Computed values

NiZr4N2 in Cmcm
functional: r²SCAN
zirconium 4d density of states at the Fermi energy per eV per zirconium atom: 0.70
nickel 3d density of states at the Fermi energy per eV per nickel atom: 0.72
nitrogen 2p density of states at the Fermi energy per eV per nitrogen atom: 0.10

K2PbNiO4 in C2
functional: r²SCAN+U
shortest Ni–O bond length: 1.96 angstrom
shortest Pb–O bond length: 2.08 angstrom
shortest K–O bond length: 2.69 angstrom

CrAgP2O7 in P21/c
functional: r²SCAN+U
conduction-band effective mass at 6° from the a axis: 2.3 m_e
electron m* at 6° relative to the a–b plane normal: 7.7 m_e
m_e*[010]: 9.4 m_e

Al2Au4Mg3 in C2/m
functional: r²SCAN
shear modulus G: 27.0 GPa
Young's modulus: 74.0 GPa
Poisson's ratio σ: 0.37
ρ: 9.39 g/cm³
bulk modulus −V(∂P/∂V): 93.2 GPa
elastic anisotropy index Aᵁ: 3.0

Y6P3TeSe2 in C2/m
functional: r²SCAN
ε″ (interband, 3 eV): 6.1
ε″ (interband, 5 eV): 9.1

SbS2 in C2/m
functional: r²SCAN+rVV10
shear modulus G: 16.5 GPa
Young's modulus: 42.3 GPa
Poisson's ratio σ: 0.28
ρ: 4.30 g/cm³
bulk modulus −V(∂P/∂V): 25.1 GPa
elastic anisotropy index Aᵁ: 3.1

ZnPtO3 in Cmmm
functional: r²SCAN
formation enthalpy: -0.98 eV/atom

Pm-3m KTaO3 (100) on a F-43m GaAs (100) substrate, lattice match 2
functional: r²SCAN+rVV10
work of separation: 0.775 J/m2
shortest distance across the interface: 1.92 angstrom
interface dipole barrier: -2.96 eV

fergusonite NbYO4 in C2/c, Ti incorporated on the Nb sublattice (Ti_{Nb})
functional: HSE
remark: further charges may be stable
double donor level (+2/+1) above E_v: 0.66 eV
double donor level (+2/+1) below E_c: 4.58 eV
transition level (+1/-1) above E_v: 1.02 eV
transition level (+1/-1) below E_c: 4.22 eV

Sn4Pd2LaBa in Amm2
functional: r²SCAN
ε″ (interband, 0.5 eV): 44
ε″ (interband, 0.75 eV): 27
ε″ (interband, 1 eV): 18
ε″ (interband, 1.25 eV): 15
ε″ (interband, 1.5 eV): 15
ε″ (interband, 2 eV): 14

AlV4SiC2 in P-6m2
functional: r²SCAN
reflectance (λ = 450 nm): 48 %
reflectance (λ = 550 nm): 43 %
reflectance (λ = 633 nm): 47 %
reflectance (λ = 650 nm): 48 %

Fe2SrTlBr8 in P1
functional: r²SCAN+U+rVV10
shortest Fe–Br bond length: 2.32 angstrom
shortest Sr–Br bond length: 2.98 angstrom
shortest Tl–Br bond length: 3.32 angstrom

rock salt NdN
functional: r²SCANh
remark: 4f levels left out
computed band gap: 0.62 eV

Ruddlesden-Popper Sr2SnO4 in I4/mmm, at 1.5 GPa
functional: rigid-ion Morse (force field)
atomic volume: 14.8 Å³ per atom

GaLa5Te4 in I4/m
functional: r²SCAN+rVV10
unscreened free-carrier plasma energy ħω_p: 2.97 eV
lowest unscreened intraband plasma energy over electric-field directions: 2.82 eV
energy of the lowest plasmon mode: 10.69 eV
solar energy absorption of an opaque layer: 62 %
T_lum (film thickness 10 nm): 56 %
hyperbolic spectral bandwidth Δ(ħω): 0.00 eV

Cd2BaSb in P4mm
functional: HSE
formation enthalpy: -0.43 eV/atom

C3H9ClSi in P21/m
functional: HSE06+BSE
electron–hole binding energy of the lowest direct excitonic state: 1.515 eV
lowest optically allowed excitonic transition energy: 6.139 eV
refractive index at 589 nm including excitonic effects: 1.647

I4/m CsAgO (110) on a R-3m CaCN2 (11-20) substrate
functional: r²SCAN+rVV10
work of separation: 0.78 J/m2
shortest distance across the interface: 2.31 angstrom
interface dipole barrier: -1.90 eV

CaFe2O4-type In2SrO4, Sr on the In site (Sr_{In}), 4c site (0.07, 0.25, 0.39), most favorable growth conditions for this defect
functional: r²SCAN with HSE06 band edges
E_f(q = +1, E_F = E_VBM): 1.50 eV
E_f(q = 0, E_F = E_VBM): 1.65 eV
E_f(q = -1, E_F = E_VBM): 2.77 eV

MgBa3Si2O8 in P-3
functional: r²SCAN
atomic volume: 14.2 Å³ per atom

Cr3V in Immm
functional: r²SCAN
DOS at the Fermi level: 0.64 per eV per atom

CuNi5Sb2 in R-3m
functional: HSE
computed band gap: 0.00 eV

alpha-W2PrLiO8
functional: r²SCAN shifted to the HSE06 gap
refractive index for 589 nm light polarised at an angle of 44° to the a-axis: 2.05
refractive index n for 589 nm light polarised at 22° to the c axis: 2.09
refractive index for 589 nm light polarised at an angle of 47° to the a-axis: 2.13

I-42d ZnSiAs2 (110) on a P-4m2 AlInP2 (112) [zincblende (110)] substrate, lattice match 3
functional: r²SCAN+rVV10
work of separation: 1.84 J/m2
minimum film–substrate interatomic distance: 2.29 angstrom
interface dipole potential step: 0.17 eV

(110) SnZnSbP surface in Cc, Zn-terminated, with P beneath and, on the other side, Sb-terminated, with Zn beneath
functional: r²SCAN+rVV10
averaged surface energy E_surf: 0.76 J/m2
average tensile surface stress (τ_11 + τ_22)/2: 1.2 N/m

CeAg2Ga in Fm-3m
functional: PBEsol+D3
lowest zone-center optical phonon frequency (negative if imaginary): 95.64 cm-1

AlZr4AsN2 in P-6m2
functional: HSE
formation enthalpy: -1.33 eV/atom

ScZrGa2 in Amm2
functional: r²SCAN
mean imaginary part of the interband dielectric function from 800 to 2500 nm: 28

SrHg4As2 in R-3m
functional: PET-OMAD-S (machine-learned potential)
formation enthalpy: -0.21 eV/atom

Mg6MnO8 in Fm-3m
functional: r²SCAN+U
orientation-averaged linear CTE (1000 K): 12.5 10⁻⁶/K
orientation-averaged linear CTE (1300 K): 12.6 10⁻⁶/K

VCoMg6O8 in P4/mmm
functional: r²SCAN+U
maximum spin moment within an atomic sphere: 2.56 Bohr magnetons

InIr5Y2B2 in P4/mbm
functional: r²SCAN
DOS at the Fermi level: 0.23 per eV per atom